First-principles data

fcc elemental lithium, under biaxial strain of +3.6% in the (110) plane by PBEsol -> total EPC strength λ 0.340, electronic MFP λ_e (T = 300 K) 11.67 nm; vs measured: unstrained Li (phase not stated): electron–phonon coupling constant = 0.25 (point-contact (transport-like) lambda, free-electron model, point-contact spectroscopy)